Bi2Se (space group P-3m1) by r2SCAN+D4 => total magnetic moment per formula unit 0.00 μB
Cs2Tl4SbF9 (space group P1) by r2SCAN+rVV10 => net magnetisation 0.00 μB per formula unit
Al2GeTe (space group I-42d) by r2SCAN+rVV10 => net moment per formula unit 0.00 μB
Ba2MnSO6 (space group Fm-3m) by PBE+U => total magnetic moment 0.00 μB/formula unit
Ti5S4 (space group I4/m) by r2SCAN => total magnetic moment 0.00 μB/formula unit
SrFeN (space group P4/nmm) by r2SCAN (remark: another spin order may be lower) => M_tot per f.u. 3.06 μ_B
SrSn3O4 (space group P-62c) by HSEsol => total spin moment 0.00 μB per formula unit
Ti37S40 (space group P-6m2) by r2SCAN (remark: the magnetic order is undecided) => net moment 1.87 μB/formula unit
C15 LaRu2 (space group Fd-3m) by r2SCAN+rVV10 (remark: the magnetic order is undecided) => total magnetic moment per formula unit 0.29 μB
sanguite (KCuCl3) (space group P21/c) by PBEsol+D3(BJ) (remark: not the ground state) => total magnetic moment 0.08 μB/formula unit
SnGeF8 (space group Amm2) by r2SCAN+rVV10 => net magnetic moment 0.00 μB/formula unit
AuAl (space group C2/m) by r2SCAN => magnetic moment 0.00 μB per formula unit
Be8Sn8BiAs12P3 (space group C2) by r2SCANh => net magnetic moment 0.00 μB/formula unit
Ba5SnBr6 (space group C2/m) by r2SCAN+rVV10 => net magnetisation 0.00 μB per formula unit
Sc2TiSbO6 (space group R3) by r2SCAN (remark: another spin order may be lower) => M_tot per f.u. 1.0 μ_B
BiSb (bismuth antimonide) (space group C2/m) by r2SCAN+D4 => total spin moment 0.00 μB per formula unit